Calculated properties

monoclinic RbNdGeS4 (space group P21/m) was studied in r²SCAN+rVV10, where its me*[010] equals 0.48 mₑ, its electron m* at 3° relative to the a axis equals 0.84 mₑ and its electron effective mass at 3° from the normal to the ab plane equals 15 mₑ.
Within r²SCAN+rVV10, SrZnSbBr (space group R-3m) is found to have an in-plane (ab) electron effective mass of 0.067 mₑ.